First-principles data

optB88-vdW run on Ag2Si in R-3m, with the lattice vectors of Li2Si finished: electronic density of states near the Fermi level (within about 0.2 eV) = 0.232 states/eV per atom
LDA run on TaNbO in P4mm finished: electronic density of states near the Fermi level (within about 0.2 eV) = 0.598 states/eV per atom
PBEsol run on Sc2Zn2Sn in P4/mbm (remark: doubtful) finished: electronic density of states near the Fermi level (within about 0.2 eV) = 0.511 states/eV per atom
WC run on NbRu2Mo5 in I4/mmm finished: electronic density of states near the Fermi level (within about 0.2 eV) = 1.233 states/eV per atom
r²SCAN run on PtSeTe in P-3m1, uniaxially strained by -0.75% along [1-100] finished: electronic density of states near the Fermi level (within about 0.2 eV) = 0.355 states/eV per atom
HSE06 run on CuTiGe in I4/mmm, (100)-oriented surface, 10.8 Å thick film finished: electronic density of states near the Fermi level (within about 0.2 eV) = 0.396 states/eV per atom
PBEsol run on CuSn2 in R-3m, with the lattice vectors of AuSn2 finished: electronic density of states near the Fermi level (within about 0.2 eV) = 0.502 states/eV per atom, unscreened plasma energy averaged over polarisation directions = 8.229 eV, free-carrier plasma energy in the ab plane = 8.675 eV, free-carrier plasma energy in the c direction = 7.254 eV, ρ0λ averaged over transport directions = 8.841 10⁻¹⁶ Ω m², product of resistivity and electron mean free path in the ab plane = 8.025 10⁻¹⁶ Ω m²
vdW-DF3-opt1 run on MgZnSSe in P2/m finished: electronic density of states near the Fermi level (within about 0.2 eV) = 0.202 states/eV per atom
LDA run on Pd2Pt2Al in I4/mmm, uniaxially strained by +2% along [100] finished: electronic density of states near the Fermi level (within about 0.2 eV) = 1.013 states/eV per atom
r²SCAN run on Dy2Pt5Si2 in P4/mmm (remark: doubtful) finished: electronic density of states near the Fermi level (within about 0.2 eV) = 1.120 states/eV per atom
HSE06 run on AuCd-type MoPt finished: electronic density of states near the Fermi level (within about 0.2 eV) = 0.401 states/eV per atom, avg. Fermi velocity vF = 5.773 10⁵ m/s
WC+SOC run on FeIn in Pm-3m finished: electronic density of states near the Fermi level (within about 0.2 eV) = 1.335 states/eV per atom, avg. Fermi velocity vF = 2.683 10⁵ m/s, largest single-site spin moment (m_max) = 2.215 Bohr magnetons
r²SCAN run on Ca2Ir4InGe3 in P-4m2, -1.2% uniaxial strain along [001] finished: electronic density of states near the Fermi level (within about 0.2 eV) = 0.411 states/eV per atom, strain energy per atom = 0.607 meV per atom, uniaxial stress σ (positive in tension) = -1.252 GPa
r²SCAN run on ScAgSn in F-43m finished: electronic density of states near the Fermi level (within about 0.2 eV) = 0.116 states/eV per atom
HSE12+SOC run on Mg2CuGa3 in Pmm2 (remark: doubtful: the k-mesh, or the interpolation on it, may be too coarse) finished: electronic density of states near the Fermi level (within about 0.2 eV) = 0.233 states/eV per atom
HSE03 run on Zr3ZnC in Pm-3m finished: electronic density of states near the Fermi level (within about 0.2 eV) = 0.419 states/eV per atom, Voigt–Reuss–Hill shear modulus = 101.6 GPa, Young's modulus (Voigt–Reuss–Hill average) = 245.5 GPa, elastic stiffness constant C11 = 314.7 GPa, elastic stiffness constant C12 = 52.77 GPa, elastic stiffness constant C44 = 85.66 GPa
HISS run on titanium nitride (TiN) in P-62m, with the lattice vectors of TiO finished: electronic density of states near the Fermi level (within about 0.2 eV) = 0.257 states/eV per atom
LDA run on MgLaZn2Cd in I-4m2 finished: electronic density of states near the Fermi level (within about 0.2 eV) = 0.817 states/eV per atom
HSE06 run on AlB2-type vanadium diboride, (10-11)-oriented surface, 11.7 Å thick film finished: electronic density of states near the Fermi level (within about 0.2 eV) = 0.230 states/eV per atom
r²SCAN run on Lu2CuN3 in Immm, with the lattice vectors of La2CuN3 finished: electronic density of states near the Fermi level (within about 0.2 eV) = 0.524 states/eV per atom
HISS run on CaMnSb2 in P4/nmm, (100)-oriented surface, 8.6 Å thick film (remark: not the ground state) finished: electronic density of states near the Fermi level (within about 0.2 eV) = 0.209 states/eV per atom, spin polarization near EF = 28.94 %, largest single-site spin moment (m_max) = 4.153 Bohr magnetons
optB88-vdW run on CaYPt2 in Amm2, (110) surface, 10.0 Å film finished: electronic density of states near the Fermi level (within about 0.2 eV) = 0.479 states/eV per atom
PBEsol run on La2Ni2Au in Cmmm, -1.6% biaxial strain in the (001) plane finished: electronic density of states near the Fermi level (within about 0.2 eV) = 0.761 states/eV per atom, strain energy per atom = 4.103 meV per atom, average in-plane stress (tensile positive) = -2.039 GPa
r²SCAN run on V2NiAl2B2 in Cmmm finished: electronic density of states near the Fermi level (within about 0.2 eV) = 0.601 states/eV per atom